## In3Pt2PdU3 (P-6)
GGA-PBEsol results
remark: another spin order may be lower
total spin moment: 6.63 μB/formula unit

## ThYN2 (I4_1/amd)
r²SCAN results
total spin moment: 0.00 μB/formula unit

## Er3CdN (Pm-3m)
r²SCAN results
remark: another spin order may be lower
total spin moment: 9.06 μB/formula unit

## AlLaGeO5 (Pbam)
r²SCAN results
total spin moment: 0.00 μB/formula unit

## Cu2KF4 (P-1)
r2SCAN+rVV10 results
remark: the magnetic order is undecided
total spin moment: 1.00 μB/formula unit

## CrCdO3 (Pnma)
r²SCAN results
remark: other calculations of this phase find no net moment
total spin moment: 2.0 μB/formula unit

## Be2TeO5 (C2/c)
r²SCAN results
total spin moment: 0.00 μB/formula unit

## CsCd(NO2)3 (R3)
GGA-PBE results
total spin moment: 0.00 μB/formula unit

## InRh2Zr2 (P4/mbm)
r²SCAN results
total spin moment: 0.00 μB/formula unit

## CsLaTi2O6 (Pm-3m)
r2SCAN+rVV10 results
total spin moment: 0.00 μB/formula unit

## Mn3Zn2O8 (P6_3mc)
r2SCAN+U results
total spin moment: 9.00 μB/formula unit

## praseodymium monoarsenide (Fm-3m)
GGA-PBEsol results
remark: other calculations of this phase find no net moment
total spin moment: 1.97 μB/formula unit

## Al8CoFeTi2 (I4/mmm)
HISS results
remark: another spin order may be lower
total spin moment: 1.32 μB/formula unit

## ScRu6Ga5 (Immm)
r²SCAN results
total spin moment: 1.75 μB/formula unit

## RbLiMgI4 (I-4)
r²SCAN results
total spin moment: 0.00 μB/formula unit

## NdCoGe (P4/nmm)
r²SCAN results
remark: 4f moments left out
total spin moment: 0.00 μB/formula unit

## Ni2Tb3Sb2As (R3m)
r²SCAN results
remark: 4f moments left out
total spin moment: 0.00 μB/formula unit

## MnPbBr2I2 (C2/m)
HSE06+D3(BJ) results
remark: another spin order may be lower
total spin moment: 5.00 μB/formula unit

## GaSiTe (R-3m)
r2SCAN+rVV10 results
total spin moment: 0.00 μB/formula unit

## PaCaNa2F8 (I-4m2)
r²SCAN results
total spin moment: 1.00 μB/formula unit

## KOs2O6 (Fd-3m)
HSE results
total spin moment: 0.31 μB/formula unit

## PtNa2Cl6 (Fm-3m)
r2SCAN+rVV10 results
total spin moment: 0.00 μB/formula unit

## NbTaO2N2 (P-1)
r2SCAN+rVV10 results
total spin moment: 0.00 μB/formula unit

## NH3F (R-3m)
optB86b-vdW results
total spin moment: 0.00 μB/formula unit

## RuKO3 (R-3)
r2SCAN+rVV10 results
total spin moment: 0.00 μB/formula unit

## GaRh3Gd2 (R-3m)
r²SCAN results
total spin moment: 14.24 μB/formula unit

## W4CdLu7O24 (P1)
r2SCAN+U results
total spin moment: 0.00 μB/formula unit

## Ba2O(SO4) (Ibam)
r²SCAN results
total spin moment: 0.00 μB/formula unit

## In4MnCuS8 (R3m)
r²SCAN results
total spin moment: 4.00 μB/formula unit

## Cu4TiSe4 (I-42m)
r2SCAN+rVV10 results
total spin moment: 0.00 μB/formula unit

## TlHgEu2 (Fm-3m)
r2SCAN+rVV10 results
total spin moment: 0.00 μB/formula unit

## In5As3Se3 (Pmm2)
HSEsol results
total spin moment: 0.00 μB/formula unit